Q: What does r2SCAN meta-GGA give for Cs2TlCuTiTe4 in P2_12_12_1?
A: The unit cell volume (36 atoms) is 1384 Å³ and the volume per atom is 38.44 Å³.

Task: estimate the r2SCAN meta-GGA result for full-Heusler TiCo2Sn.
Answer: unit cell volume (Z = 4) 222.6 Å³

Task: estimate the r2SCAN meta-GGA result for Yb2Al3Sn3 in Pmmm.
Answer: cell volume V (Z = 1) 174.8 Å³ and volume per atom 21.85 Å³

Task: estimate the r2SCAN meta-GGA result for KTeO2F in P1.
Answer: conventional cell volume (20 atoms) 374.2 Å³

Task: estimate the r2SCAN meta-GGA result for ordered ZnIn1.5Ga4.5 in Immm.
Answer: unit-cell volume (28 atoms) 543.5 Å³

Q: What does r2SCAN meta-GGA give for Zn3ZrO5 in Pc?
A: The unit cell volume is 839.5 Å³, the number of atoms in the cell is 72 and the volume per atom is 11.66 Å³.

Q: What does r2SCAN meta-GGA give for MnTcF6 in R-3?
A: The conventional cell volume (hexagonal axes, Z = 3) is 325.7 Å³.

Task: estimate the r2SCAN meta-GGA result for Au3Ag4Sn2 in C2/m.
Answer: unit cell volume 336.6 Å³ and number of formula units Z 2

Q: What does MS0 give for FeIr2Al3 in P4/mmm?
A: The unit cell volume is 76.01 Å³, the number of formula units Z is 1 and the volume per atom is 12.67 Å³.

Q: What does rVV10 give for SiH3Br (monobromosilane) in Pmn2_1?
A: The cell volume (Z = 2) is 173.6 Å³.

Task: estimate the r2SCAN+rVV10 result for K5AgP2 in R-3m.
Answer: volume of the conventional unit cell (hexagonal axes, Z = 3) 712.3 Å³

Q: What does DFT (PBEsol) give for Fr2NaScBr2Cl4 in I4/mmm?
A: The volume of the unit cell (Z = 2) is 610.6 Å³ and the volume per atom is 30.53 Å³.

Q: What does r2SCAN meta-GGA give for BeMg2SeS2 in Cm?
A: The unit-cell volume (24 atoms) is 502.0 Å³.

Q: What does r2SCAN meta-GGA give for CsScBiH in P3m1?
A: The volume of the unit cell is 139.8 Å³ and the number of formula units Z is 1.

Q: What does r2SCAN+rVV10 give for InGa2AsSe3 in Pmm2?
A: The unit cell volume is 181.0 Å³, the number of atoms in the cell is 7 and the volume per atom is 25.86 Å³.

Q: What does MACE-MPA-0 (machine-learned potential) give for Mn2CrGeN in I4/mcm (remark: doubtful)?
A: The unit cell volume is 220.9 Å³, the number of atoms in the cell is 20 and the volume per atom is 11.04 Å³.

Q: What does r2SCAN meta-GGA give for SrAg2F4 in I4/mmm?
A: The conventional cell volume (42 atoms) is 614.0 Å³ and the volume per atom is 14.62 Å³.

Task: estimate the DFT (PBE) result for tetragonal strontium molybdate(VI).
Answer: cell volume V (24 atoms) 363.9 Å³ and volume per atom 15.16 Å³

Q: What does MACE-MPA-0 (machine-learned potential) give for cubic perovskite SrNbO3?
A: The unit-cell volume is 67.85 Å³ and the number of formula units Z is 1.

Q: What does r2SCAN+SOC give for In7GaP5Sb3 in R3m?
A: The volume of the unit cell (hexagonal axes) is 1360 Å³ and the number of formula units Z is 3.

Q: What does B3PW91 give for stannite-type Ag2ZnGeSe4?
A: The volume of the conventional unit cell is 405.0 Å³, the number of atoms in the cell is 16 and the volume per atom is 25.32 Å³.

Q: What does r2SCAN+rVV10 give for NaGaSb4 in F222?
A: The volume of the conventional unit cell (24 atoms) is 763.0 Å³ and the volume per atom is 31.79 Å³.

Task: estimate the r2SCAN meta-GGA result for Ba2Hg2AsSbF2 in P4mm.
Answer: unit cell volume (Z = 1) 200.2 Å³

Q: What does PBE+D3(BJ) give for ordered Hf0.75Zr0.25S1.25Se0.75 in Pm?
A: The unit cell volume (12 atoms) is 272.5 Å³.